DFT results

formula, experiment, method, remark, result
junction between La₀.₅Bi₀.₅Al₀.₂₅Sc₀.₇₅O₃ and BiAl₀.₂₅Sc₀.₇₅O₃ grown on Sr₀.₅Pb₀.₅TiO₃(001), -, a dielectric-dependent hybrid + spin-orbit coupling, this method failed a lab check: barrier for electrons, electron barrier from the first layer into the second -0.159 eV
Cd0.6875Mg0.3125S/MgSe on MgSe(001), -, HSE06 + spin-orbit coupling, -, electron barrier from the first layer into the second 0.860 eV; hole barrier from the first layer into the second 0.083 eV; computed first layer's gap 2.581 eV; computed second layer's gap 3.524 eV
junction between In₀.₁₂₅Al₀.₆₂₅Ga₀.₂₅N and InAlN (18.75% In) grown on GaN(0001), -, HSE06 + spin-orbit coupling, -, electron barrier from the first layer into the second -0.053 eV; computed first layer's gap 3.817 eV
Al0.6875Ga0.3125Sb/In0.375Al0.625Sb on Al0.8125Ga0.1875Sb(001), -, HSE06 + spin-orbit coupling, -, electron barrier from the first layer into the second 0.00599 eV; hole barrier from the first layer into the second -0.129 eV; computed first layer's gap 1.36 eV; computed second layer's gap 1.24 eV
junction between Si and Ge grown on Si₀.₂₅Ge₀.₇₅(110), "the interface of Si with Ge: conduction band offset = 0.222 eV (in size, 298 K, n-Ge on p-Si heterojunction, capacitance-voltage), valence band offset = 0.4 eV (Ge's edge is the higher, (111) face, thin Si overlayer on (111) Ge, probably not pseudomorphic, photoemission spectroscopy)", HSE06 + spin-orbit coupling, -, electron barrier from the first layer into the second 0.427 eV; hole barrier from the first layer into the second -0.690 eV; computed first layer's gap 0.909 eV; computed second layer's gap 0.646 eV
junction between In₀.₁₈₇₅Al₀.₁₂₅Ga₀.₆₈₇₅As and In₀.₁₈₇₅Al₀.₅Ga₀.₃₁₂₅As₀.₈₁₂₅Sb₀.₁₈₇₅ grown on GaAs(001), -, HSE06 + spin-orbit coupling, -, electron barrier from the first layer into the second 0.341 eV; hole barrier from the first layer into the second -0.0902 eV; computed first layer's gap 1.23 eV; computed second layer's gap 1.48 eV
junction between ZnCdSe (43.75% Zn) and Hg₀.₅Zn₀.₅S₀.₅Se₀.₅ grown on InP(001), -, HSE06 + spin-orbit coupling, -, electron barrier from the first layer into the second -0.506 eV; hole barrier from the first layer into the second -0.098 eV; computed first layer's gap 1.684 eV; computed second layer's gap 1.080 eV
junction between AlGaP (93.75% Al) and AlGaP (25% Al) grown on Al₀.₉₃₇₅Ga₀.₀₆₂₅P(110), -, HSE06 + spin-orbit coupling, -, electron barrier from the first layer into the second 0.412 eV; hole barrier from the first layer into the second -0.432 eV; computed first layer's gap 2.248 eV; computed second layer's gap 2.228 eV
Zn0.5625Mg0.4375S0.6875Se0.3125/Al0.3125Ga0.6875P0.6875Sb0.3125 on Ge(110), -, HSE06 + spin-orbit coupling, this method failed a lab check: barrier for electrons, electron barrier from the first layer into the second 0.142 eV
junction between β-(Al₀.₂₅Ga₀.₇₅)₂O₃ and β-AlIn₀.₂₅Ga₀.₇₅O₃ grown on β-AlIn₀.₂₅Ga₀.₇₅O₃(001), -, a dielectric-dependent hybrid + spin-orbit coupling, -, electron barrier from the first layer into the second 0.149 eV; computed first layer's gap 5.475 eV; computed second layer's gap 5.753 eV
junction between Al₀.₃₁₂₅Ga₀.₆₈₇₅As₀.₁₂₅Sb₀.₈₇₅ and In₀.₆₂₅Ga₀.₃₇₅As₀.₇₅Sb₀.₂₅ grown on GaSb(001), -, HSE06 + spin-orbit coupling, -, electron barrier from the first layer into the second -0.899 eV; hole barrier from the first layer into the second 0.126 eV; computed first layer's gap 0.871 eV; computed second layer's gap 0.098 eV
PbGeO3/NaSbO3 on La0.5Y0.5GaO3(001), -, a dielectric-dependent hybrid + spin-orbit coupling, this method failed a lab check: barrier for electrons, electron barrier from the first layer into the second 1.14 eV
junction between SiGe (96.875% Ge) and SiSn (3.125% Sn) grown on Si(001), -, HSE06 + spin-orbit coupling, -, electron barrier from the first layer into the second -0.388 eV; hole barrier from the first layer into the second 0.876 eV; computed first layer's gap 0.483 eV; computed second layer's gap 0.971 eV
junction between AlSb and AlGaSb (37.5% Al) grown on Al₀.₃₇₅Ga₀.₆₂₅Sb(001), -, HSE06 + spin-orbit coupling, -, electron barrier from the first layer into the second -0.160 eV; hole barrier from the first layer into the second -0.281 eV; computed first layer's gap 1.489 eV; computed second layer's gap 1.048 eV
junction between KNb₀.₂₅Sb₀.₇₅O₃ and YGa₀.₂₅Lu₀.₇₅O₃ grown on LaScO₃(001), -, a dielectric-dependent hybrid + spin-orbit coupling, this method failed a lab check: barrier for electrons, electron barrier from the first layer into the second 3.943 eV
β-Al0.25In0.5Ga1.25O3/β-Al0.25In0.25Ga1.5O3 on β-Al0.25In0.25Ga1.5O3(010), -, a dielectric-dependent hybrid + spin-orbit coupling, -, electron barrier from the first layer into the second 0.263 eV; computed first layer's gap 4.570 eV; computed second layer's gap 4.944 eV